Simulation summary

We ran PBEsol on orthorhombic BaSrIn4S4Se4 (space group C222, no. 21) (at 4 GPa) and found that its lowest zone-center optical phonon frequency (negative if imaginary) is 30.84 cm^-1. When monoclinic Rb2Ba3Cu2Sb2S10 (space group C2/m, no. 12) is calculated with r2SCAN+SOC (remark: The undoped crystal's own electrons and holes change the coefficient by 10 μV/K or more up to 10¹⁸ per cm³ at 900 K, and the second set's often at heavier doping and lower temperature too. Those values hang on the gap, and on giving electrons and holes the same relaxation time. r2SCAN usually makes a gap too narrow), the σ/τ (undoped, 900 K) is 0.00094 ×10¹⁸ per Ω m s. When SrBi2O4 (space group R-3m) is calculated with vdW-DF3-opt2, the calculated band gap is 2.37 eV. When AlB6N4P3 (space group R3m) is calculated with r2SCAN, the E_form is -0.51 eV atom⁻¹. We ran HSE06+SOC on valence-band holes in rhombohedral Bi2Te3 (space group R3m, no. 160) and found that its largest ratio of power factor to scattering time at room temperature with a thermopower of at least 100 μV/K in magnitude is 10 ×10¹⁰ W/(m K² s). We ran r2SCAN with HSE06 band edges on interstitial H in wolframite-type GaTaO4 (space group P2/c) (remark: further charges may be stable) and found that its PL band width W(300 K) for hole capture by the 0 state is 0.68 eV. We ran r2SCAN on orthorhombic La3Ru2Pd2Ge4 (space group Immm, no. 71) and found that its volume is 21.1 Å3/atom. We ran r2SCAN on orthorhombic ScNiGe (space group Pnma, no. 62) and found that its elastic modulus c11 is 213 GPa, its elastic modulus c12 is 63.3 GPa, its elastic modulus c13 is 74.8 GPa, its elastic modulus c22 is 245 GPa, its elastic modulus c23 is 123 GPa and its elastic modulus c33 is 229 GPa.